Calculated properties

[r²SCAN, Reuss's bound at 300 K] triclinic Ni7CuP16 (space group P-1, No. 2): r2SCAN Reuss-averaged bulk modulus at room temperature = 95.4 GPa
[r²SCAN, Reuss's bound at 300 K] monoclinic Ta4Ni4GeSi3 (space group Pm, No. 6): r2SCAN Reuss-averaged bulk modulus at room temperature = 223.8 GPa
[r²SCAN, Reuss's bound at 300 K] K3LuSi2O6(OH)2 (space group P-1): r2SCAN Reuss-averaged bulk modulus at room temperature = 56.3 GPa
[r²SCAN, Reuss's bound at 300 K] cubic Os2TiAl (space group Fm-3m, No. 225): r2SCAN Reuss-averaged bulk modulus at room temperature = 254 GPa
[r²SCAN, Reuss's bound at 300 K] monoclinic Eu3MgSi2O8 (space group C2/c, No. 15): r2SCAN Reuss-averaged bulk modulus at room temperature = 104.5 GPa
[r²SCAN, Reuss's bound at 300 K] orthorhombic PbB2O4 (space group Pbcn, No. 60): r2SCAN Reuss-averaged bulk modulus at room temperature = 42.2 GPa
[r²SCAN, Reuss's bound at 300 K] orthorhombic SrZnO2 (space group Pnma, No. 62): r2SCAN Reuss-averaged bulk modulus at room temperature = 99.3 GPa
[r²SCAN, Reuss's bound at 300 K] RbTaMoO6 (space group P41): r2SCAN Reuss-averaged bulk modulus at room temperature = 78.8 GPa
[r²SCAN, Reuss's bound at 300 K] Ir4Zn3Ge (space group Im-3m): r2SCAN Reuss-averaged bulk modulus at room temperature = 231.5 GPa